LiPdPt6 (Fm-3m) was studied in r2SCAN, where its colour CIELAB (L*) equals 90, its colour CIELAB (a*) equals -1, its colour CIELAB (b*) equals 5 and its colour CIELAB (C*) equals 5.